Task: estimate the BLYP result for HfTi2N (Cmmm, No. 65).
Answer: unit-cell volume (Z = 2) 123.1 Å³

Q: What does PBEsol give for Cr3Si-type Nb3Sb?
A: The unit cell volume is 143.6 Å³ and the number of atoms in the cell is 8.

Q: What does PBEsol give for K2TeCl4I2 (I4/m)?
A: The volume of the conventional unit cell (Z = 2) is 606.7 Å³ and the volume per atom is 33.70 Å³.

Task: estimate the r2SCAN result for Sc2SbBi (Pbcm, No. 57).
Answer: volume of the conventional unit cell 429.0 Å³ and number of formula units Z 4

Task: estimate the PBEsol result for perovskite NaSbO3 (Pnma).
Answer: cell volume V (20 atoms) 229.5 Å³

Q: What does MACE-MPA-0 (machine-learned potential) give for PdPtTi2 (Pm, No. 6) (remark: doubtful)?
A: The cell volume (Z = 1) is 62.37 Å³ and the volume per atom is 15.59 Å³.

Q: What does MACE-MPA-0+D3(BJ) (machine-learned potential) give for InAlO3 (R32, No. 155)?
A: The unit cell volume (hexagonal axes) is 319.5 Å³ and the number of formula units Z is 6.

Q: What does PBE give for Zn3P2 (Pn-3m, No. 224)?
A: The cell volume is 185.7 Å³ and the number of formula units Z is 2.

Q: What does PET-OMAD-S (machine-learned potential) give for CuPt-ordered Ga2PAs (R3m)?
A: The cell volume (hexagonal axes) is 256.5 Å³ and the number of atoms in the cell is 12.

Task: estimate the r2SCAN+rVV10 result for Th3SiBi2 (Fddd).
Answer: volume of the conventional unit cell (Z = 16) 3035 Å³

Task: estimate the r2SCAN result for LiNbRuPb (F-43m, No. 216).
Answer: unit cell volume (16 atoms) 261.2 Å³ and volume per atom 16.32 Å³

Task: estimate the r2SCAN result for cubic Laves phase PuPt2.
Answer: unit cell volume 455.4 Å³ and number of atoms in the cell 24

Task: estimate the PET-OMAD-S (machine-learned potential) result for ordered BaTe0.5Se0.5 (P4/mmm, No. 123).
Answer: conventional cell volume 134.0 Å³ and number of atoms in the cell 4

Q: What does PBE give for Cd2HgTe3 (I-4m2, No. 119)?
A: The unit cell volume (Z = 2) is 433.9 Å³.

Task: estimate the PBEsol result for alpha-NiS (P63/mmc).
Answer: unit cell volume (Z = 2) 51.03 Å³

Task: estimate the PBEsol result for NbWCN (Pmm2, No. 25).
Answer: unit cell volume (Z = 1) 42.08 Å³

Task: estimate the PBEsol result for half-Heusler YbPtSb.
Answer: volume of the unit cell (Z = 4) 277.4 Å³ and volume per atom 23.11 Å³

Q: What does r2SCAN+U+rVV10 give for CrRuCl6 (R3, No. 146)?
A: The unit cell volume (hexagonal axes, 24 atoms) is 531.4 Å³.

Task: estimate the PBEsol result for Mg3Y3PdSi2 (P-62m, No. 189).
Answer: conventional cell volume 188.1 Å³ and number of atoms in the cell 9

Task: estimate the r2SCAN+U+rVV10 result for Mn(N2H5)Cl3·2H2O (P2_1/c, No. 14).
Answer: unit-cell volume 739.2 Å³, number of formula units Z 4 and volume per atom 10.87 Å³

Q: What does r2SCAN give for Na3Co2SbO6 (C2/m, No. 12)?
A: The volume of the conventional unit cell is 264.5 Å³ and the number of formula units Z is 2.

Task: estimate the HSEsol result for Al6As4O15 (P-1, No. 2).
Answer: volume of the unit cell 316.5 Å³, number of formula units Z 1 and volume per atom 12.66 Å³

Q: What does r2SCAN give for Cu (Fm-3m)?
A: The unit cell volume is 45.90 Å³, the number of atoms in the cell is 4 and the volume per atom is 11.48 Å³.

Q: What does SevenNet-l3i5 (machine-learned potential) give for CuV3O8 (C2/m, No. 12)?
A: The volume of the unit cell is 309.2 Å³, the number of atoms in the cell is 24 and the volume per atom is 12.88 Å³.

Task: estimate the GFN1-xTB (tight binding) result for Nb8Re (I4/mmm).
Answer: unit cell volume 332.1 Å³ and number of atoms in the cell 18

Task: estimate the LDA result for MgHgSn2As4 (I-4, No. 82).
Answer: conventional cell volume 431.6 Å³ and number of formula units Z 2

Task: estimate the r2SCAN result for antifluorite K2Se.
Answer: volume of the unit cell (Z = 4) 452.3 Å³

Task: estimate the r2SCAN+rVV10 result for Ca4SbBr5 (C2/m, No. 12).
Answer: conventional cell volume 650.6 Å³, number of atoms in the cell 20 and volume per atom 32.53 Å³

Q: What does PET-OMat-S (machine-learned potential) give for rock-salt YS (Fm-3m, No. 225)?
A: The unit cell volume (Z = 4) is 168.8 Å³.

Q: What does PET-OMat-S (machine-learned potential) give for InGaP2 (P3m1, No. 156)?
A: The volume of the unit cell is 94.59 Å³ and the number of formula units Z is 1.

Task: estimate the r2SCAN+U result for AcCoSeO6 (P312, No. 149).
Answer: unit-cell volume 113.6 Å³ and number of atoms in the cell 9

Task: estimate the HSE06 result for FeCo3Si2 (C2/m) (remark: doubtful).
Answer: volume of the conventional unit cell (12 atoms) 130.7 Å³